DFT results

formula	space group	functional	result
TlCsTeSe$_{3}$	#63	r2SCAN+rVV10	electric field gradient V$_{zz}$ at Te -19.8 ×10²¹ V/m²; Te quadrupolar asymmetry parameter η$_{Q}$ 0.13
RhPd2Ga3	P4/mmm	r²SCAN	electric field gradient V$_{zz}$ at Rh 1.65 ×10²¹ V/m²; Rh quadrupolar asymmetry parameter η$_{Q}$ 0.00; electric field gradient V$_{zz}$ at Pd 2.44 ×10²¹ V/m²; Pd quadrupolar asymmetry parameter η$_{Q}$ 0.00; unsigned quadrupole coupling constant (QCC) of Pd 38.9 MHz; Pd NQR frequency ν$_{NQR}$ (highest line) 11.7 MHz
RhNb$_{6}$Ta	#38	r²SCAN	electric field gradient V$_{zz}$ at Ta 1.80 ×10²¹ V/m²; Ta quadrupolar asymmetry parameter η$_{Q}$ 0.98; unsigned quadrupole coupling constant (QCC) of Ta 138 MHz; Ta NQR frequency ν$_{NQR}$ (highest line) 26.5 MHz; electric field gradient V$_{zz}$ at Rh 9.17 ×10²¹ V/m²; Rh quadrupolar asymmetry parameter η$_{Q}$ 0.00
ZnCu$_{2}$	#65	r²SCAN	electric field gradient V$_{zz}$ at Zn -0.63 ×10²¹ V/m²; Zn quadrupolar asymmetry parameter η$_{Q}$ 0.26; unsigned quadrupole coupling constant (QCC) of Zn 1.86 MHz; Zn NQR frequency ν$_{NQR}$ (highest line) 0.552 MHz
ordered YNi$_{2}$As$_{0.5}$P$_{1.5}$	#115	r²SCAN	electric field gradient V$_{zz}$ at Y 1.12 ×10²¹ V/m²; Y quadrupolar asymmetry parameter η$_{Q}$ 0.10; electric field gradient V$_{zz}$ at As -12.8 ×10²¹ V/m²; As quadrupolar asymmetry parameter η$_{Q}$ 0.00; unsigned quadrupole coupling constant (QCC) of As 96.4 MHz; As NQR frequency ν$_{NQR}$ (highest line) 48.2 MHz
Zn$_{2}$LaSi$_{2}$	#139	r²SCAN	electric field gradient V$_{zz}$ at La 6.58 ×10²¹ V/m²; La quadrupolar asymmetry parameter η$_{Q}$ 0.00; unsigned quadrupole coupling constant (QCC) of La 32.8 MHz; La NQR frequency ν$_{NQR}$ (highest line) 7.02 MHz; electric field gradient V$_{zz}$ at Zn -2.71 ×10²¹ V/m²; Zn quadrupolar asymmetry parameter η$_{Q}$ 0.00
Ag$_{2}$Ba$_{2}$TeSe$_{2}$	#12	r2SCAN+rVV10	electric field gradient V$_{zz}$ at Te 32.7 ×10²¹ V/m²; Te quadrupolar asymmetry parameter η$_{Q}$ 0.40; electric field gradient V$_{zz}$ at Se 13.9 ×10²¹ V/m²; Se quadrupolar asymmetry parameter η$_{Q}$ 0.98
Rh$_{2}$NiMg$_{8}$	#12	r²SCAN	electric field gradient V$_{zz}$ at Ni 1.22 ×10²¹ V/m²; Ni quadrupolar asymmetry parameter η$_{Q}$ 0.63; unsigned quadrupole coupling constant (QCC) of Ni 4.79 MHz; Ni NQR frequency ν$_{NQR}$ (highest line) 2.55 MHz